DFT results

KCu3O(SO4)2Cl (space group Pnma) was studied in r2SCAN, where its electron DOS effective mass equals 7.5 m_0, its NC (300 K) equals 5.2e+20 cm⁻³, its energy separation to the next conduction band of the same spin equals 0.00 eV, its hole effective mass mh* equals 22 m_0, its mh* (DOS) equals 11 m_0 and its effective density of states in the valence band at 300 K equals 8.9e+20 cm⁻³.

Within r2SCAN, Ga7AlAs8 (space group F-43m) is found to have an electron DOS effective mass of 0.065 m_0, a NC (300 K) of 4.1e+17 cm⁻³, a spacing of the two lowest CBs of 0.23 eV, a hole effective mass mh* of 0.38 m_0, a mh* (DOS) of 1.3 m_0 and an effective density of states in the valence band at 300 K of 3.9e+19 cm⁻³.

Within r2SCAN, KLiZnS2 (space group I-4m2) is found to have an electron DOS effective mass of 0.29 m_0, a NC (300 K) of 3.9e+18 cm⁻³, a spacing of the two lowest CBs of 1.13 eV, a hole effective mass mh* of 1.5 m_0, a mh* (DOS) of 4.7 m_0 and an effective density of states in the valence band at 300 K of 2.6e+20 cm⁻³.

orthorhombic Sr2YNi2AlO7 (space group Ima2, #46) was studied in r²SCAN+U, where its electron DOS effective mass equals 1.3 m_0, its NC (300 K) equals 3.6e+19 cm⁻³, its energy separation to the next conduction band of the same spin equals 0.00 eV, its hole effective mass mh* equals 1.1 m_0, its mh* (DOS) equals 3.4 m_0 and its effective density of states in the valence band at 300 K equals 1.6e+20 cm⁻³.

Within r2SCAN, orthorhombic CaLa2H8 (space group Immm, #71) is found to have an electron DOS effective mass of 1.4 m_0, a NC (300 K) of 4.1e+19 cm⁻³, a spacing of the two lowest CBs of 1.36 eV, a hole effective mass mh* of 0.48 m_0, a mh* (DOS) of 0.87 m_0 and an effective density of states in the valence band at 300 K of 2e+19 cm⁻³.

trigonal K2UBr6 (space group P-31m, #162) was studied in r²SCAN+rVV10, where its electron DOS effective mass equals 9.6 m_0, its NC (300 K) equals 7.5e+20 cm⁻³, its energy separation to the next conduction band of the same spin equals 0.00 eV, its E_CBM(opposite spin) − E_CBM equals 0.88 eV, its hole effective mass mh* equals 31 m_0 and its mh* (DOS) equals 11 m_0.

orthorhombic Li4AsF (space group Cmc2_1, #36) was studied in r2SCAN, where its electron DOS effective mass equals 1.1 m_0, its NC (300 K) equals 2.8e+19 cm⁻³, its spacing of the two lowest CBs equals 0.50 eV, its hole effective mass mh* equals 0.55 m_0, its mh* (DOS) equals 0.91 m_0 and its effective density of states in the valence band at 300 K equals 2.2e+19 cm⁻³.

cubic Tl4AcNp3O12 (space group Im-3m, #229) was studied in r2SCAN, where its electron DOS effective mass equals 5.7 m_0, its NC (300 K) equals 3.4e+20 cm⁻³, its energy separation to the next conduction band of the same spin equals 0.00 eV, its hole effective mass mh* equals 48 m_0, its mh* (DOS) equals 12 m_0 and its effective density of states in the valence band at 300 K equals 1e+21 cm⁻³.